Simulation summary

formula	space group	theory	result
Zr2Cu2Ag	P4/mbm	r²SCAN	principal component of the electric field gradient at the zirconium site -5.94 ×10²¹ V/m²; quadrupole asymmetry parameter for zirconium 0.51; unsigned quadrupole coupling constant (QCC) of Zr 25.3 MHz; Zr NQR frequency ν_NQR (highest line) 7.25 MHz; principal component of the electric field gradient at the copper site -1.72 ×10²¹ V/m²; quadrupole asymmetry parameter for copper 0.96
SrAuSbSe3	P21/m	r2SCAN+rVV10	mean atomic volume 25.4 A^3/atom